Computed values

compound, symmetry, case, method, result
K2LiSb3O9, "Pnn2, orthorhombic", pair: K Li, a learned potential, "energy cost of the most favorable two-atom site exchange from a machine learning interatomic potential, in cells relaxed by that potential and not by DFT 0.14 eV"
AgCrSe2, R3m, pair: Ag Cr, a learned potential, "energy cost of the most favorable two-atom site exchange from a machine learning interatomic potential, in cells relaxed by that potential and not by DFT 2.39 eV; machine-learned potential energy difference, lowest competing ordering minus the given structure, in cells relaxed by that potential and not by DFT (smallest cells, or any size if clearly below that structure) 223 meV atom⁻¹"